D019 GaMn<sub>3</sub> by the RPA on formation and cohesion (on r²SCAN's orbitals) (remark: from α-Mn) -> formation energy by the RPA -0.141 eV per atom